Computed values

| Compound | Space group | Theory | Nearest-neighbour La–Au distance [Å] | Nearest-neighbour La–Te distance [Å] |
|---|---|---|---|---|
| AuLa₃Te₂ | No. 12 | r2SCAN+rVV10 | 3.09 | 3.20 |